According to r²SCAN, CaO6Sr2Te (0 1 0) (No. 14) (O-terminated, with O and SrO beneath) has an outer atoms move out from slab middle (O) of -0.36 Å.
According to r²SCAN, the (10-11) surface of Ba4Al5 (P63/mmc) (ending in Ba over Al (out of 3 Al), Ba, Al, Al, Ba, 2 Al (out of 3 Al) and Ba) has an outer atoms move out from slab middle (Ba) of 0.10 Å.